Computed values

When Sc4Pd2ZnIn (R-3m) is calculated with DFT-r2SCAN, the abs(CQ) for Zn is 2.65 MHz, the Zn NQR frequency ν_NQR (highest line) is 0.795 MHz, the Vzz at the In nucleus is -1.04 ×10²¹ V/m², the EFG asymmetry (In) is 0.00, the abs(CQ) for In is 19.4 MHz and the In NQR frequency ν_NQR (highest line) is 3.23 MHz.
When the P vacancy in monoclinic yttrium pentaphosphide (YP₅) (P2₁/m) (site 4f at 0.29 0.53 0.4, in the growth that favours it most) is calculated with r²SCAN with HSE06 band edges, the formation energy E_f of the defect with charge +1 for a Fermi level at the top of the valence band is 0.95 eV, the formation energy E_f of the defect with charge 0 for a Fermi level at the top of the valence band is 1.62 eV and the formation energy E_f of the defect with charge -1 for a Fermi level at the top of the valence band is 2.78 eV.
When C substituting for N in monoclinic zinc azide (Zn(N₃)₂) (P2₁/c) (site 4e at 0.41 0.57 0.82) is calculated with r²SCAN+rVV10 with HSE06 band edges, the emission bandwidth at 300 K for electron capture by a center of charge 0 is 0.55 eV.
When tetragonal Al₅CuTe₈ (P4̄2m) is calculated with r²SCAN+rVV10 shifted to the HSE06 gap, the ordinary refractive index at 589 nm is 3.06 and the refractive index n in the crystallographic c direction at λ = 589 nm is 3.19.
When La3CoSn (Pm-3m) is calculated with DFT-HSE06 (remark: without LO-TO splitting), the highest phonon wavenumber at q = 0 (without LO–TO splitting) is 124 cm-1.
When Pd5B2 (C2/c) is calculated with DFT-r2SCAN, the reflectivity at 450 nm is 51 %, the reflectivity at 550 nm is 57 %, the reflectivity at 633 nm is 60 % and the reflectivity at 650 nm is 60 %.
We ran r²SCAN+SOC on conduction-band electrons in tetragonal RhAsO₄ (I4₁md) (remark: The undoped crystal's own electrons and holes change the coefficient by 10 μV/K or more up to 10¹⁸ per cm³ at 300 K, up to 10¹⁹ at 600 K and up to 10²⁰ at 900 K, and the second set's often at heavier doping and lower temperature too. Those values hang on the gap, and on giving electrons and holes the same relaxation time. r2SCAN usually makes a gap too narrow. HSE06 gives these bands a gap of 1.50 eV) and found that its thermopower at 900 K for a doping level of 1e+18 cm⁻³ is -165 μV/K, its thermopower at 900 K for a doping level of 1e+19 cm⁻³ is -168 μV/K, its thermopower at 900 K for a doping level of 1e+20 cm⁻³ is -168 μV/K and its thermopower at 900 K for a doping level of 1e+21 cm⁻³ is -66 μV/K.
When hexagonal InNb₃ (P6₃/mmc) is calculated with DFT-r2SCAN, the computed band gap is 0.00 eV. As measured, InNb3 (Pm-3n) has a band gap of 0 eV (a metal, no gap).
We ran SevenNet-0 (machine-learned potential) on rhombohedral PtNiF₆ (R3̄) (-1.5% biaxial strain in the (10-10) plane) and found that its lowest Γ-point phonon frequency excluding acoustic modes (imaginary reported as negative) is 131.6 cm-1.
We ran DFT-HSE06 on As on C's site next to O on C's site in C (Fd-3m) (remark: As_C–O_C(-1) is lower with its parts further apart) and found that its pairing energy (positive if bound) for (As(C)-O(C))⁻¹ from As(C)⁰ + O(C)⁻¹ is 5.41 eV.
When the neutral Sn vacancy (next to 3 Si and 1 Sn) in monoclinic Si₇Ge₄Sn₃ (Cm) (42-atom cell) is calculated with DFT-r2SCAN, the mean outward NN displacement Δr around the defect is -0.480 Å and the maximum host-atom displacement is 0.691 Å.
When triclinic Zr₂ON₂ (P1) is calculated with DFT-r2SCAN, the C44 is 101 GPa, the C55 is 96.6 GPa, the C66 is 96.8 GPa, the C14 is -0.2 GPa, the C15 is 0.7 GPa and the C16 is 0.6 GPa.
When monoclinic ScCsGeSe₃ (P2₁/m) is calculated with r²SCAN+rVV10, the density of states effective mass for electrons is 0.93 m_e, the Nc at 300 K is 2.2e+19 cm⁻³, the gap to the next-higher conduction band is 0.27 eV, the hole effective mass is 1.0 m_e, the hole DOS mass mdh is 2.4 m_e and the effective density of states in the valence band at 300 K is 9.2e+19 cm⁻³.
We ran r²SCAN+rVV10 on AgCd2AlTe4 (I-42m) (at 300 K) and found that its median free path of the heat carriers is 94 nm, its median phonon group velocity (heat-carrying modes) is 1.6 km/s and its median phonon lifetime (heat-carrying modes) is 56 ps.
When Y5SiSe4 (I4/m) is calculated with DFT-r2SCAN, the B0 is 79 GPa.
When monoclinic PuTl₂Li₂S₄ (C2/m) is calculated with DFT-r2SCAN, the unsigned on-site spin magnetic moment (Pu, w/ SOC) is 3.85 μ_B and the net μ_spin (SOC) is 3.86 μB per formula unit.
When Co substituting for Hf in HZO (HfZrO₄) (P1̄) is calculated with DFT-HSE06 (remark: further charges may be stable), the trap level Et − Ev (-1/-2) is 1.94 eV and the trap depth Ec − Et (-1/-2) is 3.48 eV.
We ran DFT-r2SCAN on Ru2RhPt6 (C2/m) and found that its volume is 14.7 Å³ per atom.
When monoclinic ZrLi₂GeSe₄ (P2/m) is calculated with DFT-r2SCAN, the E_f is -1.18 eV per atom.
We ran DFT-r2SCAN on Hf2MoAu (P4/mmm) and found that its lightness in the CIE L*a*b* color space is 74, its CIELAB a* is -1, its color parameter b* is -1 and its CIELAB chroma C* is 1.
When Pd2InGaSn2 (P-4m2) is calculated with DFT-r2SCAN, the density is 8.333 g/cm³, the average nearest-neighbor distance ⟨dNN⟩ is 2.725 Å, the average nearest-neighbor distance around In (CN = 4) is 2.783 Å and the average nearest-neighbor distance around Ga (CN = 4) is 2.696 Å.
When rhombohedral zinc silicon arsenide (ZnSiAs₂) (R3m) (at 6 GPa) is calculated with DFT-PBEsol, the electronic DOS in a window of about ±0.2 eV centered on the Fermi energy is 0.148 states/eV per atom.
When tetragonal Ba₂CuO₅B (I4̄2m) is calculated with DFT-r2SCAN, the volume is 13.8 Å³ per atom.
When orthorhombic FeLi₂GeO₄ (Pmn2₁) is calculated with r²SCAN+U, the TN is 8.5 K, the TMF is 15 K, the asymptotic Curie temperature is -15 K, the spin-wave bandwidth is 2.4 meV, the maximum magnon velocity v_max is 1.3 km/s and the slowest magnon speed is 0.42 km/s.